Computed values

[r2SCAN] cubic titanium palladium antimonide (Ti6PdSb) [Pm-3]: atomic volume = 17 A^3/atom